First-principles data

| crystal | symmetry | system | functional | result |
|---|---|---|---|---|
| Cu-Zn-Al compound Cu5Zn2Al2 | C2/m, #12 | - | r²SCAN | mean Cu Bader volume 14.0 Å³; mean Zn Bader volume 13.2 Å³; mean Al Bader volume 8.0 Å³ |
| Ba3P6O6N8 | P-3, #147 | nitrogen antisite on the oxygen site | r2SCAN with HSE06 band edges | ZPL (e⁻ capture at q = 0) 4.61 eV |
| Ca6ZrSe8 (calcium zirconium selenide) | Fm-3m, #225 | - | Boltzmann equation in r2SCAN | relative coherence contribution to the lattice thermal conductivity at 300 K (BTE, r2SCAN) 7.65 %; κph anisotropy ratio (max/min, 300 K, r2SCAN-BTE) 1.00; lattice thermal conductivity along the least conductive direction at 300 K (BTE, r2SCAN) 4.08 W/(m K); r2SCAN Boltzmann-equation mean phonon linewidth relative to frequency at 300 K 1.25 %; average lattice thermal conductivity at 300 K from the Boltzmann transport equation with r2SCAN 4.08 W/(m K); direction-averaged κL (r2SCAN, 300 K, 20 nm grains) 2.01 W/(m K) |
| Pt-Sn-Bi compound Pt2SnBi | P-6m2, #187 | - | phonons alone in r2SCAN, at 300 K | r2SCAN electron mean free path at 300 K 10.0 nm |
| Ag-Au-Bi compound AgAuBi | P4/nmm, #129 | - | r²SCAN | imaginary dielectric function ε2 (interband only) at 0.5 eV 56; imaginary dielectric function ε2 (interband only) at 0.75 eV 67; imaginary dielectric function ε2 (interband only) at 1 eV 55; imaginary dielectric function ε2 (interband only) at 1.25 eV 47; imaginary dielectric function ε2 (interband only) at 1.5 eV 34; imaginary dielectric function ε2 (interband only) at 2 eV 14 |
| InGa2N2As | P3m1, #156 | +3.6% (10-10) biaxial strain | HISS | calculated VBM–CBM gap 0.0 eV |
| Sr-Ca-Mg compound SrCa3Mg3 | Cmmm, #65 | - | r²SCAN | mean Sr Bader volume 28.8 Å³; mean Ca Bader volume 22.3 Å³; mean Mg Bader volume 52.4 Å³ |
| NaInSnS4 (sodium indium tin sulfide) | I-4, #82 | electron self-trapping | r2SCAN+rVV10 | trapping energy 0.12 eV; level depth from the CBM (E_CBM − E) 0.96 eV; lattice deformation energy 0.84 eV; hopping barrier 0.12 eV |